Computed values

Ba₃NdO₉Ru₂ [P6₃/m]; DFT-r2SCAN; avg. Bader charge (Ba): 1.61 e; avg. Bader charge (Nd): 2.16 e; avg. Bader charge (Ru): 1.94 e; avg. Bader charge (O): -1.21 e
CV₂ [P3̄m1], substitutional Sn on the vanadium site (Sn_{V}), substitution level 1/18; DFT-r2SCAN; electronic DOS in a window of about ±0.4 eV centered on the Fermi energy: 0.521 states/eV per atom
Cr₂MgO₁₆P₄Sb₂ [P1̄]; r²SCAN+U shifted to the HSE06 gap; zero-frequency electronic refractive index: 1.75; electronic part of the relative permittivity (ε_el): 3.05; optical constant n at 589 nm: 1.78; birefringence Δn at long wavelengths: 0.074; refractive-index anisotropy at 589 nm: 0.084; Abbe value: 35
Pm-3m HfIr3(100) on P63/mmc BN(0001); r²SCAN+rVV10; shortest interatomic distance across the interface: 2.21 angstrom; interface dipole: 1.23 eV
zircon (ZrSiO₄), temperature: 300; Boltzmann equation in r²SCAN; directionally averaged lattice contribution to the thermal conductivity at 300 K (DFT, r2SCAN): 21.0 W/m·K; r2SCAN BTE phonon thermal conductivity κ_ph in the direction of poorest heat conduction at 300 K: 19.65 W/m·K; ratio of κ_L in the most conductive direction to that in the least conductive at 300 K (Boltzmann transport, r²SCAN): 1.21; average relative linewidth ⟨Γ/ω⟩ at 300 K from the r2SCAN phonon Boltzmann equation: 0.90 %; proportion of κ_L due to wave-like phonon tunnelling at 300 K (Boltzmann equation, r2SCAN): 2.00 % [measured: thermal conductivity = 5.02 W/(m K) (zircon, ceramic, 298 K)]
α-aluminium oxide [R3̄c], Ca-Cl pair (Ca_{Al}–Cl_{O}); PBE0 (remark: Ca_Al–Cl_O(-2) has rearranged away from the named sites; the host may rearrange around Ca_Al–Cl_O(-2); at or just beyond a band edge in HSE06); (0/2−) charge transition level above the VBM: 8.55 eV; (0/2−) charge transition level below the CBM: 0.31 eV
Co₇Cu₂Y₃ [R3̄m]; DFT-PBEsol; electronic DOS in a window of about ±0.4 eV centered on the Fermi energy: 1.109 states/eV per atom; near-E_F spin polarization: -45.78 %; maximum local spin moment: 1.188 μ_B
Au₂In₃RhY₃ [P6̄2m]; DFT-r2SCAN; Y 4d partial density of states at the Fermi level per eV per Y atom: 0.70; Rh 4d partial density of states at the Fermi level per eV per Rh atom: 0.50; Au 5d partial density of states at the Fermi level per eV per Au atom: 0.059; In 5s partial density of states at the Fermi level per eV per In atom: 0.026; In 5p partial density of states at the Fermi level per eV per In atom: 0.49
cubic GaN(110) covered by zircon-type TaBO₄(110); r²SCAN+rVV10 with HSE06 band edges; ΔE_v (film relative to the substrate): -1.80 eV; ΔE_c (film relative to the substrate): 0.49 eV
Cr₂SSe₃ [P3m1]; r²SCAN+rVV10; average phonon frequency ⟨ω⟩: 209 cm^-1; Debye temperature from the mean lattice vibrational frequency: 400 K; largest phonon band gap: 27 cm^-1; zero-point energy (ZPE): 38.8 meV atom⁻¹; mass-specific isochoric heat capacity at 298 K: 0.364 J/g·K
B₂MnRh₅Sc₂ [P4/mbm]; DFT-r2SCAN; plasma frequency ω_p: 3.20 eV; root mean square (RMS) electron velocity on the Fermi surface: 3.90 ×10⁵ m/s; figure of merit ρ_0λ: 19.8 ×10⁻¹⁶ Ω m²; smallest principal plasma frequency: 2.15 eV; ω_p,max: 4.64 eV; ρλ product along the best axis: 9.71 ×10⁻¹⁶ Ω m²
cubic GaSb(100) on a chalcopyrite CuInTe₂(001) substrate, coincidence cell 2; r²SCAN+rVV10; work of interfacial separation: 1.93 J/m²; shortest interatomic distance across the interface: 2.52 angstrom; interface dipole: -0.588 eV
RbLaO2 [R-3m]; DFT-r2SCAN; average atomic basin volume of rubidium from Bader analysis: 25.4 Å3; average atomic basin volume of lanthanum from Bader analysis: 19.5 Å3; average atomic basin volume of oxygen from Bader analysis: 17.1 Å3
cubic AlP(110) on a rhombohedral ZnPtF₆(011̄2) substrate; r²SCAN+rVV10; work of interfacial separation: 1.04 J/m²; shortest interatomic distance across the interface: 1.73 angstrom; interface dipole: -1.78 eV
Sc4FePd2Zn [R-3m]; DFT-PBEsol; elastic modulus C33: 177.1 GPa; elastic modulus C44: 46.20 GPa; Poisson's ratio (Voigt–Reuss–Hill average): 0.326; polycrystalline longitudinal sound velocity: 5.215 km s⁻¹; polycrystalline transverse sound velocity: 2.653 km s⁻¹; elastic-constant Debye temperature T_D: 345.4 K
YbAgO2 [R-3m]; DFT-r2SCAN; per-atom electron population of the occupied O(2p) states: 5.0; DOS-weighted average of E − E_VBM over occupied O 2p states: -3.03 eV
AgIr3O8 [C2/m]; DFT-r2SCAN; r2SCAN logarithmically averaged phonon energy ħω_log: 34.6 meV; λ_ep⟨(ħω)²⟩ with the r²SCAN functional: 580 meV²
B₁₂LaSn [Fm3̄m]; DFT-r2SCAN; single-crystal elastic constant C11: 443 GPa; single-crystal elastic constant C12: 30.4 GPa; single-crystal elastic constant C44: 66.2 GPa
Ga₅PtSc₃ [P6̄2m]; DFT-r2SCAN; plasma frequency along the a axis: 2.3 eV; plasma frequency ω_p along c: 3.1 eV
Ag₄STe [Imma]; DFT-r2SCAN; Ag 4d partial density of states at the Fermi level per eV per Ag atom: 0.004; Te 5s partial density of states at the Fermi level per eV per Te atom: 0.001; Te 5p partial density of states at the Fermi level per eV per Te atom: 0.029; S 3p partial density of states at the Fermi level per eV per S atom: 0.023
InO₆Sr₂Ta [Fm3̄m]; DFT-r2SCAN; slope of E_g versus pressure: 20.0 meV/GPa; calculated dE_g/d ln V: -3.33 eV; calculated a_V (lowest direct gap): -3.33 eV; bulk modulus B: 166 GPa
CdP₂O₆ (cadmium metaphosphate) [C2/c]; DFT-HSE06; calculated VBM–CBM gap: 6.14 eV
TlGeSbO4 [P21/m]; r²SCAN+rVV10; m_e* (4° from a*): 0.50 m0; b-axis electron effective mass: 0.87 m0; electron effective mass along a direction 4° from [001]: 2.6 m0
Cu₂InZr₃ [P4/mmm]; DFT-PBEsol; enthalpy of formation: -0.22 eV per atom
Cu₂Pt₃ [R3̄m], (0001) surface, slab thickness = 10.8 Å; DFT-HSE06 (remark: doubtful: it includes the strain energy of another functional's geometry); γ_surf: 0.97 J/m²
BeP2 [P21/c]; HSE06+SOC; intrinsic electrical conductivity divided by the relaxation time at 900 K: 0.00026 ×10¹⁸ per Ω m s
F₄Fr₂Hg [I4/mmm]; r²SCAN shifted to the HSE06 gap; photon energy at which the direct absorption coefficient reaches 1 μm⁻¹: 5.12 eV; calculated absorption onset energy minus bandgap: 1.43 eV; photon energy at which the direct absorption coefficient reaches 10 μm⁻¹: 5.33 eV; coefficient of direct absorption for 589 nm light: 0.00 per μm; ideal solar cell efficiency for a 0.5 μm thick absorber with direct absorption only: 0.0 %
CaPTeY [R3m]; DFT-r2SCAN; K_0: 59 GPa
Ag₈Al₄Y [I4/mmm]; DFT-r2SCAN; mean atomic volume: 17.6 A^3/atom
BiNiO₃ (bismuth nickel oxide) [R3]; r²SCAN+U and HSE06 (remark: signs depend on the cell's orientation); piezo constant e11: 0.16 C/m²; piezo constant e14: -0.15 C/m²; piezo constant e15: -0.24 C/m²; piezo constant e22: -0.23 C/m²; piezo constant e31: 0.65 C/m²; piezo constant e33: 0.91 C/m²
Y₂O₂Te (yttrium oxytelluride) [I4/mmm]; DFT-HSE06; calculated direct gap E_g,dir: 3.123 eV
MoCl5 [P-1]; r²SCAN+U+rVV10; volume magnetization μ_0M: 0.078 T